Calculated properties

| Crystal | Space group | System | Method | Remark | Result |
|---|---|---|---|---|---|
| NaNb15N16 | Fmm2 | isolated Na impurity | r²SCAN | - | dopant solution energy 0.33 eV; dopant solution enthalpy ΔH_sol at the solid solubility limit 0.67 eV; solute misfit volume ΔV 0.1 Å3; solute-vacancy binding energy 0.20 eV |
| MgMn2V4O12 | C2 | - | r2SCAN+U | - | mh at 15° to the (001) plane normal 2.8 m₀; hole effective mass mh* at 15° from [100] 5.3 m₀ |
| HgVO3 | P-1 | - | r2SCAN+rVV10 | - | formation energy from the elements -1.87 eV/atom |
| amorphous Co37Fe30B28C5 alloy | - | - | r²SCAN | a learned potential made the glass | harmonic heat capacity at 100 K 0.223 J/(g K); harmonic heat capacity at 150 K 0.330 J/(g K); harmonic heat capacity at 200 K 0.401 J/(g K); harmonic heat capacity at 250 K 0.450 J/(g K); harmonic heat capacity at room temperature 0.484 J/(g K); harmonic heat capacity at 400 K 0.524 J/(g K) |
| Hf4GaC2Sb | P-6m2 | - | r²SCAN | - | Im ε_inter at ħω = 0.5 eV 61; Im ε_inter at ħω = 0.75 eV 51; Im ε_inter at ħω = 1 eV 35; Im ε_inter at ħω = 1.25 eV 27; Im ε_inter at ħω = 1.5 eV 23; Im ε_inter at ħω = 2 eV 15 |
| PbGa2Br4 | Cmmm | - | r2SCAN+rVV10 shifted to the HSE06 gap | - | calculated optical absorption onset relative to Eg 0.17 eV; photon energy hν at the 10 per micron onset of direct absorption 3.24 eV; α at 589 nm (direct transitions only) 1.5 per μm; theoretical maximum power conversion efficiency of a 0.5 μm thick solar cell from direct absorption 20.0 % |
| ordered Cs0.5K0.5BiO2 | C2 | - | PBEsol | - | bulk elastic modulus 22 GPa |
| Zn2SiO4 | I-42d | Al on Si's site | r2SCAN with HSE06 band edges | further charges may be stable | FWHM at room temperature of the luminescence from electron capture by a centre of charge 0 0.65 eV |
| amorphous 56.5Al2O3·15.7P2O5·13B2O3·14.8SiO2 | - | - | r2SCAN+rVV10 | a learned potential made the glass | electronic dielectric constant 2.54; ε_static 6.75 |
| NbSbF10(0 1 0) | P-1 | top layer F, then F and F | r2SCAN+rVV10 | - | direction-averaged surface stress (tensile positive) 0.0 N/m |
| GaAl5P5As | P3m1 | Si_Al center (site 4 of 5), 1 in 20 | LDA | doubtful | total spin moment ms of the cell 0.000 Bohr magnetons; largest atomic spin magnetic moment 0.000 Bohr magnetons |
| Er6Co30P19 | P-6 | - | r²SCAN | - | total magnetic moment without the 4f contribution 8.81 μB per formula unit; magnetisation excluding the 4f contribution 0.16 T; P(EF) in % without 4f magnetic moments 24 |